CuAl2O4 (P4122) by r²SCAN+U -> total spin moment per formula unit 0.00 μB
BaY$_2$NiO$_5$ (barium yttrium nickel oxide) (Immm, orthorhombic) by r²SCAN+U+rVV10 -> total spin moment per formula unit 0.00 μB